| compound | space group | case | functional | average lattice thermal conductivity at 300 K (BTE, r2SCAN) with the atomic mass of one element changed [W m⁻¹ K⁻¹] | r2SCAN Boltzmann-transport lattice thermal conductivity κl along the best-conducting direction at 300 K after mass substitution on one element [W m⁻¹ K⁻¹] | minimum over directions of the lattice thermal conductivity κl at 300 K from r2SCAN Boltzmann transport with mass substitution on one element [W m⁻¹ K⁻¹] | κL,max/κL,min at 300 K (r²SCAN, BTE, mass of one element modified) | mean phonon thermal conductivity of the isotopically pure crystal at 300 K from the Boltzmann transport equation in r2SCAN, with the mass of one element altered [W m⁻¹ K⁻¹] | mean phonon Γ/ω at 300 K (r2SCAN BTE, atomic mass of one species altered) [%] |
|---|---|---|---|---|---|---|---|---|---|
| YInO3 (yttrium indate) | P63cm | temperature: 300, mass of: In, mass: 45.0 | Boltzmann equation in r²SCAN, with In's mass set to 45 | 11.78 | 12.20 | 11.57 | 1.05 | 11.83 | 1.63 |
| AlCuN4WZn | I-4 | temperature: 300, mass of: Cu, mass: 20.0 | Boltzmann equation in r²SCAN, with Cu's mass set to 20 | 21.30 | 27.26 | 18.32 | 1.49 | 21.66 | 2.57 |
| Al2CdN4Si | Pmn21 | temperature: 300, mass of: Al, mass: 69.7 | Boltzmann equation in r²SCAN+rVV10, with Al's mass set to 69.7 | 47.86 | 51.44 | 41.59 | 1.24 | 49.26 | 0.44 |